DFT results

Compound & Symmetry & Functional & Result \\
\hline
MnNi$_{12}$In$_{3}$ & P4/mmm, No. 123 & DFT (r2SCAN) & energy above hull 61 meV/atom; cohesive energy 4.21 eV/atom; states at Fermi level 0.63 per eV per atom; unenhanced Sommerfeld coefficient 23.7 mJ/(mol K²); density 9.32 g/cm³ \\
TiWTc & Cmcm, No. 63 & DFT (r2SCAN) & energy above hull 0.0 meV/atom; cohesive energy 6.71 eV/atom; states at Fermi level 0.41 per eV per atom; unenhanced Sommerfeld coefficient 2.91 mJ/(mol K²); density 11.97 g/cm³; formation energy with spin-orbit coupling -0.397 eV/atom \\